Crystal; Space group; Functional; Result
MgSc2S3; P-3m1; r²SCAN; "Sc 3d electron count per atom (filled states) 2.0; S 3p electron count per atom (filled states) 5.0; S 3p-band center vs. E_F (occupied states) -5.42 eV"
Y2Cu3InGa4; P-4m2; r²SCAN; "Y 4d electron count per atom (filled states) 2.1; Y 4d-band center vs. E_F (occupied states) -2.30 eV; Cu 3d electron count per atom (filled states) 9.7; Cu 3d-band center vs. E_F (occupied states) -3.45 eV; In 5s electron count per atom (filled states) 0.9; In 5s-band center vs. E_F (occupied states) -6.75 eV"
NaPt2Ga2; P4/mbm; r²SCAN; "Pt 5d electron count per atom (filled states) 9.0; Pt 5d-band center vs. E_F (occupied states) -3.83 eV; Ga 4s electron count per atom (filled states) 1.1; Ga 4s-band center vs. E_F (occupied states) -7.64 eV; Ga 4p electron count per atom (filled states) 2.3; Ga 4p-band center vs. E_F (occupied states) -4.43 eV"
GeV(BO3)2; R-3; r²SCAN+U; "Ge 4s electron count per atom (filled states) 0.6; occupied Ge 4s band centre relative to the VBM -11.46 eV; Ge 4p electron count per atom (filled states) 1.0; occupied Ge 4p band centre relative to the VBM -8.48 eV; V 3d electron count per atom (filled states) 3.4; occupied V 3d band centre relative to the VBM -0.78 eV"
Ti3C2Sb; P63/mmc; r²SCAN; "Ti 3d electron count per atom (filled states) 2.8; Ti 3d-band center vs. E_F (occupied states) -3.00 eV; C 2p electron count per atom (filled states) 3.4; C 2p-band center vs. E_F (occupied states) -3.59 eV; Sb 5s electron count per atom (filled states) 1.6; Sb 5s-band center vs. E_F (occupied states) -10.32 eV"
La4NiIn; C2/c; r²SCAN; "In 5s electron count per atom (filled states) 1.2; In 5s-band center vs. E_F (occupied states) -5.35 eV; In 5p electron count per atom (filled states) 2.1; In 5p-band center vs. E_F (occupied states) -1.25 eV"
Cs2RbMgF6; Fm-3m; r²SCAN; "Cs 5p electron count per atom (filled states) 5.9; occupied Cs 5p band centre relative to the VBM -4.77 eV; Rb 4p electron count per atom (filled states) 6.0; occupied Rb 4p band centre relative to the VBM -6.79 eV; F 2p electron count per atom (filled states) 5.9; occupied F 2p band centre relative to the VBM -0.90 eV"
TiMo2; Fmmm; r²SCAN; "Ti 3d electron count per atom (filled states) 2.9; Ti 3d-band center vs. E_F (occupied states) -1.33 eV; Mo 4d electron count per atom (filled states) 5.2; Mo 4d-band center vs. E_F (occupied states) -2.37 eV"
SrV13O18; P1; r²SCAN+U; "V 3d electron count per atom (filled states) 3.3; occupied V 3d band centre relative to the VBM -2.46 eV; O 2p electron count per atom (filled states) 5.1; occupied O 2p band centre relative to the VBM -5.26 eV"
CaSn(SO4)3; R3c; r²SCAN; "Sn 5s electron count per atom (filled states) 0.6; occupied Sn 5s band centre relative to the VBM -9.10 eV; Sn 5p electron count per atom (filled states) 1.0; occupied Sn 5p band centre relative to the VBM -6.82 eV; S 3p electron count per atom (filled states) 1.2; occupied S 3p band centre relative to the VBM -6.06 eV"
CuTiSn2S5; Cmc21; r²SCAN+rVV10; "Sn 5p electron count per atom (filled states) 1.7; S 3p electron count per atom (filled states) 4.6; S 3p-band center vs. E_F (occupied states) -3.32 eV"
NH4InI4; I41/a; r²SCAN+rVV10; "N 2p electron count per atom (filled states) 4.2; occupied N 2p band centre relative to the VBM -8.82 eV; H 1s electron count per atom (filled states) 0.5; occupied H 1s band centre relative to the VBM -8.82 eV; In 5s electron count per atom (filled states) 1.0; occupied In 5s band centre relative to the VBM -5.69 eV"
C7H12ClCuN5O6; P-1; r²SCAN+rVV10; "Cu 3d electron count per atom (filled states) 9.3; occupied Cu 3d band centre relative to the VBM -2.02 eV; C 2p electron count per atom (filled states) 2.3; occupied C 2p band centre relative to the VBM -6.55 eV; O 2p electron count per atom (filled states) 4.8; occupied O 2p band centre relative to the VBM -4.53 eV"
La4RhSi; C2/c; r²SCAN; "Si 3p electron count per atom (filled states) 2.9; Si 3p-band center vs. E_F (occupied states) -1.86 eV"
TiFeAs; P-62m; r²SCAN; "Ti 3d electron count per atom (filled states) 3.1; Ti 3d-band center vs. E_F (occupied states) -2.50 eV; Fe 3d electron count per atom (filled states) 6.9; Fe 3d-band center vs. E_F (occupied states) -2.57 eV; As 4s electron count per atom (filled states) 1.5; As 4s-band center vs. E_F (occupied states) -12.86 eV"
Ti4Co3Ir; R-3m; r²SCAN; "Ti 3d electron count per atom (filled states) 2.9; Ti 3d-band center vs. E_F (occupied states) -2.46 eV; Co 3d electron count per atom (filled states) 7.8; Co 3d-band center vs. E_F (occupied states) -2.63 eV; Ir 5d electron count per atom (filled states) 7.9; Ir 5d-band center vs. E_F (occupied states) -3.98 eV"
NaPr4N2I7; Pna21; r²SCAN+rVV10; "Pr 5d electron count per atom (filled states) 1.8; occupied Pr 5d band centre relative to the VBM -2.28 eV; N 2p electron count per atom (filled states) 4.0; occupied N 2p band centre relative to the VBM -1.23 eV; I 5p electron count per atom (filled states) 5.4; occupied I 5p band centre relative to the VBM -1.74 eV"
Ac2MnCrO6; Cmmm; r²SCAN+U; "Ac 5f electron count per atom (filled states) 0.4; Ac 5f-band center vs. E_F (occupied states) -3.99 eV; O 2p electron count per atom (filled states) 4.9; O 2p-band center vs. E_F (occupied states) -4.01 eV"
Y2NiIr3; R-3m; r²SCAN; "Y 4d electron count per atom (filled states) 2.2; Y 4d-band center vs. E_F (occupied states) -2.97 eV; Ni 3d electron count per atom (filled states) 8.8; Ni 3d-band center vs. E_F (occupied states) -2.01 eV; Ir 5d electron count per atom (filled states) 8.0; Ir 5d-band center vs. E_F (occupied states) -3.05 eV"
C14H16FN5O3; P-1; r²SCAN+rVV10; "N 2p electron count per atom (filled states) 3.6; occupied N 2p band centre relative to the VBM -5.51 eV; F 2p electron count per atom (filled states) 5.2; occupied F 2p band centre relative to the VBM -6.57 eV"
TaCoB3; Cmcm; r²SCAN; "Ta 5d electron count per atom (filled states) 4.0; Ta 5d-band center vs. E_F (occupied states) -5.08 eV; Co 3d electron count per atom (filled states) 7.8; Co 3d-band center vs. E_F (occupied states) -2.45 eV; B 2p electron count per atom (filled states) 2.6; B 2p-band center vs. E_F (occupied states) -6.22 eV"
Cs2CuBr7; I4/mmm; r²SCAN+rVV10; "Cs 5p electron count per atom (filled states) 6.0; occupied Cs 5p band centre relative to the VBM -6.89 eV; Cu 3d electron count per atom (filled states) 9.4; occupied Cu 3d band centre relative to the VBM -2.64 eV; Br 4p electron count per atom (filled states) 5.3; occupied Br 4p band centre relative to the VBM -1.73 eV"
Tl2ScPuS4; P2/m; r²SCAN+rVV10; "Tl 6s electron count per atom (filled states) 1.9; occupied Tl 6s band centre relative to the VBM -5.06 eV; Tl 6p electron count per atom (filled states) 0.9; Sc 3d electron count per atom (filled states) 1.6; Pu 6d electron count per atom (filled states) 2.1; Pu 5f electron count per atom (filled states) 5.3"
CuPuSnS3; P21/m; r²SCAN; "Cu 3d electron count per atom (filled states) 9.7; occupied Cu 3d band centre relative to the VBM -2.45 eV; Pu 6d electron count per atom (filled states) 2.1; Pu 5f electron count per atom (filled states) 5.4; occupied Pu 5f band centre relative to the VBM -0.76 eV; Sn 5s electron count per atom (filled states) 1.8"
Sc2ZnGa2; P4/mbm; r²SCAN; "Sc 3d electron count per atom (filled states) 1.9; Sc 3d-band center vs. E_F (occupied states) -1.48 eV; Zn 3d electron count per atom (filled states) 9.9; Zn 3d-band center vs. E_F (occupied states) -7.37 eV; Ga 4s electron count per atom (filled states) 1.2; Ga 4s-band center vs. E_F (occupied states) -6.68 eV"
Dy4PdGa12; Im-3m; r²SCAN; "Ga 4p electron count per atom (filled states) 2.0; Ga 4p-band center vs. E_F (occupied states) -3.48 eV"
Zr3Ni; Pnma; r²SCAN; "Zr 4d electron count per atom (filled states) 3.1; Zr 4d-band center vs. E_F (occupied states) -1.60 eV; Ni 3d electron count per atom (filled states) 8.8; Ni 3d-band center vs. E_F (occupied states) -2.59 eV"
Pt2AuBi8; C2/m; r²SCAN+rVV10; "Bi 6p electron count per atom (filled states) 3.1; Bi 6p-band center vs. E_F (occupied states) -2.93 eV"
Ba3Ta2O7; Cmmm; r²SCAN+rVV10; "Ba 5p electron count per atom (filled states) 5.9; Ba 5p-band center vs. E_F (occupied states) -14.80 eV; Ta 5d electron count per atom (filled states) 2.6; Ta 5d-band center vs. E_F (occupied states) -6.42 eV; O 2p electron count per atom (filled states) 5.0; O 2p-band center vs. E_F (occupied states) -6.11 eV"
ScCuGa5; P4/mmm; r²SCAN; "Ga 4p electron count per atom (filled states) 2.1; Ga 4p-band center vs. E_F (occupied states) -4.12 eV"
Zr3SnS; Pnma; r²SCAN; "S 3p electron count per atom (filled states) 4.3; S 3p-band center vs. E_F (occupied states) -6.17 eV"
Fe14CoGa; Cmmm; r²SCAN; "Fe 3d electron count per atom (filled states) 6.8; Fe 3d-band center vs. E_F (occupied states) -2.42 eV; Co 3d electron count per atom (filled states) 7.7; Co 3d-band center vs. E_F (occupied states) -2.72 eV; Ga 4s electron count per atom (filled states) 1.3; Ga 4s-band center vs. E_F (occupied states) -7.78 eV"